DFT results

tetragonal NaAlSe2 (space group No. 122); HSE06; calculated band gap: 3.7 eV
BaRhIrP2 (space group P3121); HSE06; calculated band gap: 0.3 eV
half-Heusler HfRhSb; HSE06; calculated band gap: 1.5 eV
BiPtTeCl (space group Pca21); r2SCAN+rVV10; calculated band gap: 0.6 eV